Ca1 Ga2 Pt1 (space group No. 63) by r²SCAN => interband ε2 at 3 eV 10, interband ε2 at 5 eV 6.0
Li1 Na1 S1 (space group No. 129) by r²SCAN => conduction-band effective mass 0.35 m_e
As1 Cu1 Hf1 Si1 (space group No. 129) by PET-OMAD-S (machine-learned potential) => V/N 15.5 A^3/atom
aluminium monotelluride (space group No. 194) by r2SCAN+rVV10 => B/G 1.61, longitudinal sound velocity 3.36 km/s, transverse acoustic velocity 1.96 km/s, mean sound velocity vm 2.17 km/s, Debye temp. 205 K, minimum lattice thermal conductivity 0.41 W/m-K